{"compound": "Zr5Ni4Al intermetallic", "space_group": "P4/m, No. 83", "method": "r²SCAN", "Tc (μ* = 0.10) [K]": 1.4, "Tc (μ* = 0.16) [K]": 0.37}